Calculated properties

1. Ti5Si3O [P6_3/mcm, #193]: r2SCAN shear modulus 126 GPa, Young's modulus 304 GPa, Poisson ratio 0.21, density 4.64 g/cm³, hydrostatic bulk modulus 173 GPa, universal anisotropy index 0.02
2. W3Si4 [I4/mmm, #139]: r2SCAN shear modulus 193 GPa, Young's modulus 459 GPa, Poisson ratio 0.19, density 11.5 g/cm³, hydrostatic bulk modulus 247 GPa, universal anisotropy index 0.31
3. cuprite (red copper oxide): r2SCAN+U shear modulus 5 GPa, Young's modulus 15 GPa; vs experiment: shear modulus = 10.3 GPa (Cu2O type, 293 K, Hill average from single-crystal elastic constants, ultrasonic pulse), Young's modulus = 30.12 GPa (cuprite)
4. Nb14BeAl6C7 [P6_3/m, #176]: PBEsol shear modulus 120 GPa, Young's modulus 296 GPa
5. Ba2MgAgAu [P4/nmm, #129]: r2SCAN shear modulus 11.0 GPa, Young's modulus 28.7 GPa, Poisson ratio 0.31, density 5.76 g/cm³, hydrostatic bulk modulus 24.6 GPa, universal anisotropy index 0.15
6. L12 CoNi3: r2SCAN shear modulus 92 GPa, Young's modulus 241 GPa
7. ordered MgGa0.5Al0.5 [P4/mmm, #123]: r2SCAN shear modulus 33.8 GPa, Young's modulus 84.7 GPa, Poisson ratio 0.25, density 3.25 g/cm³, hydrostatic bulk modulus 57.1 GPa, universal anisotropy index 0.05
8. Cr8Ru [I4/mmm]: r2SCAN shear modulus 117 GPa, Young's modulus 269 GPa, Poisson ratio 0.15, density 7.34 g/cm³, hydrostatic bulk modulus 129 GPa, universal anisotropy index 0.04
9. η-trimanganese dinitride [I4/mmm, #139]: r2SCAN shear modulus 93 GPa, Young's modulus 229 GPa
10. Hf2Te [C2/m, #12]: r2SCAN shear modulus 42.0 GPa, Young's modulus 108 GPa, Poisson ratio 0.29, density 11.2 g/cm³, hydrostatic bulk modulus 85.1 GPa, universal anisotropy index 0.89
11. La2Zn4GaAl3 [P-4m2, #115]: r2SCAN shear modulus 48.2 GPa, Young's modulus 120 GPa, Poisson ratio 0.24, density 5.78 g/cm³, hydrostatic bulk modulus 77.2 GPa, universal anisotropy index 0.36
12. Ti4GeAs7 [Pm, #6]: r2SCAN shear modulus 81.4 GPa, Young's modulus 199 GPa, Poisson ratio 0.22, density 6.51 g/cm³, hydrostatic bulk modulus 118 GPa, universal anisotropy index 0.09
13. AgMg2InS4 [Cm]: r2SCAN shear modulus 17 GPa, Young's modulus 47 GPa
14. strontium fluorotitanate (SrTiF6) [R-3, #148]: r2SCAN shear modulus 8.7 GPa, Young's modulus 14.0 GPa, Poisson ratio -0.20, density 3.05 g/cm³, hydrostatic bulk modulus 1.1 GPa, universal anisotropy index 19
15. Bi3In5S12 [C2/m, #12]: r2SCAN shear modulus 23.0 GPa, Young's modulus 59.0 GPa, Poisson ratio 0.28, density 5.60 g/cm³, hydrostatic bulk modulus 43.5 GPa, universal anisotropy index 0.68
16. AgSeF5 [Cc, #9]: r2SCAN shear modulus 6.4 GPa, Young's modulus 17.1 GPa, Poisson ratio 0.33, density 4.64 g/cm³, hydrostatic bulk modulus 15.1 GPa, universal anisotropy index 1.9
17. Zr2Mn3Al [P6_3/mmc, #194]: r2SCAN shear modulus 78.7 GPa, Young's modulus 183 GPa, Poisson ratio 0.16, density 6.13 g/cm³, hydrostatic bulk modulus 89.8 GPa, universal anisotropy index 0.04
18. Sm3Au3Sb4 [I-43d, #220]: r2SCAN+rVV10 shear modulus 46.2 GPa, Young's modulus 118 GPa, Poisson ratio 0.28, density 10.3 g/cm³, hydrostatic bulk modulus 89.4 GPa, universal anisotropy index 0.01
19. NbZnAl [Imma, #74]: r2SCAN shear modulus 120 GPa, Young's modulus 286 GPa, Poisson ratio 0.19, density 6.76 g/cm³, hydrostatic bulk modulus 156 GPa, universal anisotropy index 0.02
20. La10C4I15 [P-1, #2]: r2SCAN+rVV10 shear modulus 14 GPa, Young's modulus 36 GPa
21. Cu2MnSnTe2Se2 [C2, #5]: r2SCAN+rVV10 shear modulus 20.1 GPa, Young's modulus 53.9 GPa, Poisson ratio 0.34, density 5.70 g/cm³, hydrostatic bulk modulus 56.7 GPa, universal anisotropy index 0.86
22. ordered CdTe0.75Se0.25 [Pmm2, #25]: r2SCAN+rVV10 shear modulus 13.8 GPa, Young's modulus 37.5 GPa, Poisson ratio 0.36, density 5.74 g/cm³, hydrostatic bulk modulus 44.9 GPa, universal anisotropy index 1.1
23. TlRuO3 [P-31c, #163]: r2SCAN shear modulus 20 GPa, Young's modulus 49 GPa
24. BaLa3Y2ScHfO12 [P21]: r2SCAN shear modulus 74 GPa, Young's modulus 192 GPa